At the PBEsol level, AgCuAl in Ama2, #40 shows a cell volume V (12 atoms) of 170.0 Å³. According to PBEsol, MgCdZnSe3 in Imm2, #44 has a cell volume V (12 atoms) of 305.5 Å³ and a volume per atom of 25.46 Å³. At the r2SCAN level, Zr5ZnGe3 in P63/mcm, #193 shows a cell volume V of 339.3 Å³, a number of formula units Z of 2 and a volume per atom of 18.85 Å³. At the r2SCAN level, Zr4RuRh3 in Amm2, #38 shows a cell volume V (16 atoms) of 286.5 Å³. According to PBE+D3(BJ), Mo2TeS3 in Cm, #8 has a cell volume V (24 atoms) of 455.2 Å³ and a volume per atom of 18.97 Å³. According to r2SCAN, NiPd12Pt3 in P4/mmm has a cell volume V (16 atoms) of 236.5 Å³ and a volume per atom of 14.78 Å³. At the SevenNet-l3i5 (machine-learned potential) level, SrCa3Ag8 in Cm, #8 shows a cell volume V of 590.9 Å³, a number of atoms in the cell of 24 and a volume per atom of 24.62 Å³. At the MACE-MPA-0 (machine-learned potential) level, SrCaPdNiAs4 in P1, #1 shows a cell volume V (Z = 2) of 331.5 Å³.